PrNdGeI₂ (No. 156) by r²SCAN+rVV10 shifted to the HSE06 gap => ordinary-ray index of refraction at a wavelength of 589 nm 1.73, refractive index along the c axis at 589 nm 2.98
ScPaTi₂O₈ (No. 82) by r²SCAN shifted to the HSE06 gap => ordinary-ray index of refraction at a wavelength of 589 nm 2.36, refractive index along the c axis at 589 nm 2.25
GdHBrCl (No. 187) by r²SCAN+rVV10 shifted to the HSE06 gap => ordinary-ray index of refraction at a wavelength of 589 nm 2.04, refractive index along the c axis at 589 nm 1.95
Pr₃OsI₃ (No. 11) by r²SCAN+rVV10 shifted to the HSE06 gap => real part of the refractive index at 589 nm with the electric field 42° off the a axis 2.62, refractive index for 589 nm light polarised parallel to the b-axis 3.30, RI at 589 nm (38° from the c axis) 3.63
RbCaTiBr₆ (No. 15) by r²SCAN+U+rVV10 shifted to the HSE06 gap => RI at 589 nm (23° from the c axis) 1.79, real part of the refractive index at 589 nm with the electric field 24° off the a axis 1.82, refractive index for 589 nm light polarised parallel to the b-axis 1.83
wurtzite-derived Zn₃MoN₄ by r²SCAN shifted to the HSE06 gap => real part of the refractive index for E ∥ a at 589 nm 2.75, refractive index for 589 nm light polarised parallel to the b-axis 2.75, refractive index along the c axis at 589 nm 2.83
CsRhTe2 (R-3m) by r²SCAN+rVV10 shifted to the HSE06 gap => ordinary-ray index of refraction at a wavelength of 589 nm 4.18, refractive index along the c axis at 589 nm 3.35
C₈H₁₄CuN₄O₆ (No. 4) by r²SCAN+rVV10 shifted to the HSE06 gap => real part of the refractive index at 589 nm with the electric field 45° off the a axis 1.53, RI at 589 nm (37° from the c axis) 1.63, refractive index for 589 nm light polarised parallel to the b-axis 1.74
BiMnTeO₆ (No. 14) by r²SCAN+U shifted to the HSE06 gap => principal refractive index at 589 nm (axis nearly normal to the ab plane) 2.17, refractive index for 589 nm light polarised parallel to the b-axis 2.21, real part of the refractive index at 589 nm with the electric field 4° off the a axis 2.26
RbYHgS3 (Cmcm) by r²SCAN+rVV10 shifted to the HSE06 gap => real part of the refractive index for E ∥ a at 589 nm 2.39, refractive index for 589 nm light polarised parallel to the b-axis 2.29, refractive index along the c axis at 589 nm 2.53
K₃Fe₂Cl₉ (No. 164) by r²SCAN+U+rVV10 shifted to the HSE06 gap => ordinary-ray index of refraction at a wavelength of 589 nm 2.04, refractive index along the c axis at 589 nm 2.01
BaSr₂S₃ (No. 71) by r²SCAN+rVV10 shifted to the HSE06 gap => real part of the refractive index for E ∥ a at 589 nm 2.16, refractive index for 589 nm light polarised parallel to the b-axis 2.17, refractive index along the c axis at 589 nm 2.17